Simulation summary

Formula	Symmetry	Case	Method	Remark	Result
CaMg(AsO4)F	C2/c, monoclinic	Mn substitutional on Mg (Mn_{Mg})	hybrid DFT (HSE06)	-	charge-state transition level (+/2+) referenced to the VBM 1.19 eV; charge-state transition level (+/2+) under the CBM 5.12 eV; charge-state transition level (0/+) referenced to the VBM 2.73 eV; charge-state transition level (0/+) under the CBM 3.58 eV
2H-MoS2	P63/mmc	C on S's site next to Se on S's site	hybrid DFT (HSE06)	C_S–Se_S(-1) has its parts in two layers; C_S–Se_S(-2) has its parts in two layers	charge-state transition level (2-/-) referenced to the VBM 1.41 eV; charge-state transition level (2-/-) under the CBM 0.03 eV
anti-Ruddlesden-Popper Ca4Sb2O	I4/mmm	Se on Sb's site	hybrid DFT (HSE06)	-	charge-state transition level (0/+) referenced to the VBM 1.54 eV; charge-state transition level (0/+) under the CBM 0.00 eV
alpha-quartz SiO2	P3221	interstitial O next to interstitial O	PBE0	-	charge-state transition level (0/+) referenced to the VBM 1.19 eV; charge-state transition level (-/0) referenced to the VBM 4.64 eV; charge-state transition level (2-/-) referenced to the VBM 5.63 eV
ordered Hf0.5Zr0.5O2	Pc, monoclinic	Mg–Sc complex (Mg_{Hf}–Sc_{Hf}), ordered alloy phase	PBE0	the host may rearrange around Mg_Hf–Sc_Hf(0)	charge-state transition level (-/0) referenced to the VBM 1.30 eV
alpha-Al2O3	-	La–H complex (La_{Al}–H_{i})	hybrid DFT (HSE06)	the host may rearrange around La_Al–H_i(+3)	charge-state transition level (2+/3+) referenced to the VBM 0.10 eV; charge-state transition level (2+/3+) under the CBM 8.01 eV
La4N2Se3	C2/c, monoclinic	Se-on-N antisite (Se_{N})	r2SCAN+rVV10 with HSE06 band edges	further charges may be stable	charge-state transition level (0/+) referenced to the VBM 2.35 eV; charge-state transition level (0/+) under the CBM 0.04 eV
Ba2CaTeO6	Fm-3m, cubic	O vacancy defect (Vac_{O})	DD-RSH-CAM	further charges may be stable	charge-state transition level (+/2+) referenced to the VBM 3.34 eV; charge-state transition level (+/2+) under the CBM 3.55 eV; charge-state transition level (0/+) referenced to the VBM 3.51 eV; charge-state transition level (0/+) under the CBM 3.38 eV
Ag2CdSnS4	Pc, monoclinic	N substitutional on S (N_{S}), Wyckoff position 2a (0.86, 0.18, 0.5)	hybrid DFT (HSE06)	-	charge-state transition level (-/0) referenced to the VBM 0.73 eV; charge-state transition level (-/0) under the CBM 0.85 eV
ZnMoTeO6	P2_12_12, orthorhombic	O vacancy defect (Vac_{O}), 4c (0.15, 0.28, 0.57)	hybrid DFT (HSE06)	-	charge-state transition level (+/2+) referenced to the VBM 2.92 eV; charge-state transition level (+/2+) under the CBM 1.21 eV
ordered SrSe0.75S0.25	R-3m, rhombohedral	Se vacancy defect (Vac_{Se}), 6c (0, 0, 0.25)	DD-RSH-CAM	further charges may be stable	charge-state transition level (+/2+) referenced to the VBM 1.97 eV; charge-state transition level (+/2+) under the CBM 1.81 eV; charge-state transition level (0/+) referenced to the VBM 3.06 eV; charge-state transition level (0/+) under the CBM 0.72 eV
orthorhombic perovskite YGaO3	-	O interstitial (O_{i})	r2SCAN with HSE06 band edges	-	charge-state transition level (+/2+) referenced to the VBM 0.46 eV; charge-state transition level (+/2+) under the CBM 5.36 eV; charge-state transition level (0/+) referenced to the VBM 1.19 eV; charge-state transition level (0/+) under the CBM 4.63 eV; charge-state transition level (2-/0) referenced to the VBM 3.49 eV; charge-state transition level (2-/0) under the CBM 2.32 eV
Ba3V2O8	R-3m	interstitial H	hybrid DFT (HSE06)	-	charge-state transition level (0/+) referenced to the VBM 3.70 eV; charge-state transition level (0/+) under the CBM 1.68 eV
LiTaO3	Pnma, orthorhombic	Mg substitutional on Li (Mg_{Li})	hybrid DFT (HSE06)	further charges may be stable	charge-state transition level (0/+) referenced to the VBM 4.24 eV; charge-state transition level (0/+) under the CBM 0.00 eV
ordered BeGeAs0.5P1.5	C2, monoclinic	vanadium substitutional on Ge	r2SCAN with HSE06 band edges	-	charge-state transition level (-/0) referenced to the VBM 0.63 eV; charge-state transition level (-/0) under the CBM 0.85 eV
BeCN2	I-4m2, tetragonal	N interstitial (N_{i})	hybrid DFT (HSE06)	-	charge-state transition level (0/+) referenced to the VBM 1.21 eV; charge-state transition level (0/+) under the CBM 3.80 eV; charge-state transition level (-/0) referenced to the VBM 2.17 eV; charge-state transition level (-/0) under the CBM 2.83 eV; charge-state transition level (2-/-) referenced to the VBM 2.44 eV; charge-state transition level (2-/-) under the CBM 2.57 eV
BiS2	C2/m	interstitial H	hybrid DFT (HSE06)	-	charge-state transition level (-/+) referenced to the VBM 1.37 eV; charge-state transition level (-/+) under the CBM 0.33 eV
InSiTe3	P-31m, trigonal	Si vacancy defect (Vac_{Si})	r2SCAN+rVV10 with HSE06 band edges	further charges may be stable	charge-state transition level (0/2+) referenced to the VBM 0.67 eV; charge-state transition level (0/2+) under the CBM 0.28 eV; charge-state transition level (2-/0) referenced to the VBM 0.68 eV; charge-state transition level (2-/0) under the CBM 0.27 eV
ceria (CeO2)	-	Al interstitial (Al_{i})	r2SCAN with HSE06 band edges	further charges may be stable	charge-state transition level (2+/3+) referenced to the VBM 2.88 eV; charge-state transition level (2+/3+) under the CBM 0.64 eV
monoclinic HfO2	P2_1/c, monoclinic	Se substitutional on O (Se_{O}), Wyckoff position 4e at (0.43, 0.17, 0.66)	hybrid DFT (HSE06)	further charges may be stable	charge-state transition level (2+/4+) referenced to the VBM 1.57 eV; charge-state transition level (2+/4+) under the CBM 4.15 eV; charge-state transition level (0/2+) referenced to the VBM 2.28 eV; charge-state transition level (0/2+) under the CBM 3.43 eV; charge-state transition level (2-/0) referenced to the VBM 5.61 eV; charge-state transition level (2-/0) under the CBM 0.11 eV
diamond cubic Si	-	B–Te complex (B_{Si}–Te_{Si})	hybrid DFT (HSE06)	-	charge-state transition level (0/+) referenced to the VBM 1.04 eV; charge-state transition level (0/+) under the CBM 0.10 eV
monoclinic ZrO2	-	Si–F complex (Si_{Zr}–F_{i})	DFT (r2SCAN)	Si_Zr–F_i(+1) can rearrange into a lower defect; Si_Zr–F_i can rearrange into a lower defect; the host may rearrange around Si_Zr–F_i(+1); the host may rearrange around Si_Zr–F_i(+2)	charge-state transition level (+/2+) referenced to the VBM -0.24 eV
ordered MoSe1.5S0.5	P3m1, trigonal	Nb substitutional on Mo (Nb_{Mo}), Wyckoff position 1a (0, 0, 0)	r2SCAN+rVV10 with HSE06 band edges	-	charge-state transition level (-/0) referenced to the VBM 0.09 eV; charge-state transition level (-/0) under the CBM 1.13 eV
Sc2Se3	Fddd, orthorhombic	Co substitutional on Sc (Co_{Sc}), 16g site at (0.12, 0.12, 0.04)	r2SCAN with HSE06 band edges	-	charge-state transition level (-/0) referenced to the VBM 0.61 eV; charge-state transition level (-/0) under the CBM 0.85 eV; charge-state transition level (2-/-) referenced to the VBM 1.16 eV; charge-state transition level (2-/-) under the CBM 0.30 eV